EAM (force field) run on cubic Ag3Pt [Pm-3m] finished: energy of mixing from Pt and Ag in the Fm-3m structure = 239.8 meV/atom